First-principles data

| formula | space group | case | functional | remark | CBM depth below vacuum [eV] |
|---|---|---|---|---|---|
| TlAgSe | Pnma | (001) surface, ending in Tl over Se, from the bulk band edges | HSE06 | - | 3.27 |
| ordered Mg<sub>0.5</sub>Hg<sub>0.25</sub>Zn<sub>0.25</sub>Te | P3m1 | (11-20) slab, 11.2 Å thick layer | PBEsol | - | 3.92 |
| cubic Y2MnSe4 | Fd-3m, No. 227 | (100) slab, top layer a half layer of Mn, then Y2Se4, from the bulk band edges | r2SCAN+rVV10 | - | 4.11 |
| β-germanium diselenide | - | (001) slab, terminated by 3 Se over 2 Se, from the bulk band edges | HSE06 | - | 3.86 |
| C<sub>7</sub>H<sub>3</sub>NO<sub>4</sub>Pb | P2<sub>1</sub>/c | (011) slab, terminated by H (out of C<sub>2</sub>O<sub>2</sub>H<sub>3</sub>) over H (out of ONH), C, a half-occupied layer of C, PbO, ON (out of ONH), Pb, C<sub>2</sub>O<sub>2</sub>H<sub>2</sub> (out of C<sub>2</sub>O<sub>2</sub>H<sub>3</sub>) and OH, from the bulk band edges | HSE06 | - | 2.66 |
| ordered GaTe<sub>0.5</sub>Se<sub>0.5</sub> | - | 2D form | r²SCAN | doubtful | 4.05 |
| Ag2CdSiSSe3 | Cm | (010) surface, 8.2 Å film | LDA | - | 4.71 |
| palladium phosphide sulfide | P2<sub>1</sub>3 | (001) slab, 11.6 Å thick layer | PBEsol | - | 5.13 |
| lithium manganese oxide | C2/m | (100) slab, terminated by Li over 2 O, from the bulk band edges | HSE06 | - | 3.56 |
| C<sub>4</sub>H<sub>14</sub>Br<sub>4</sub>N<sub>2</sub>Pb | P-1 | (001) slab, terminated by 2 H over 2 H and N, from the bulk band edges | r2SCAN+rVV10 | - | 2.42 |
| ZrCa<sub>2</sub>O<sub>4</sub> | Pbam | (100) slab, 11.4 Å thick layer | r2SCAN+D3(BJ)-ATM | - | 2.81 |
| Bi2WO6 | C2/m | (20-1) surface, ending in O over O and Bi, from the bulk band edges | r²SCAN | - | 4.54 |